First-principles data

fluorite-type PtGa2 (Fm-3m), on the lattice of AuGa2 / PBE / N(E) within ~0.2 eV of EF 0.469 states/eV per atom / mean Fermi velocity ⟨vF⟩ 8.510 10⁵ m/s / Voigt–Reuss–Hill shear modulus 21.37 GPa / modulus of elasticity (Hill average) 57.40 GPa / C11 83.79 GPa / C12 49.47 GPa
TlGeBrF2 (P21/m) / HSE06 / theoretical minimum direct band gap 3.94 eV
Li2ZnVO4 (P-6m2, #187), neutral vacancy on the lithium sublattice, pure-element reservoirs, 32-atom supercell / PBE / ΔEf 2.67 eV
minium (Pb3O4) / r2SCAN / ε_inf 5.26 / frequency of the lowest Γ-point optical mode 33 cm-1 / ω_max(Γ) with LO–TO splitting 561 cm-1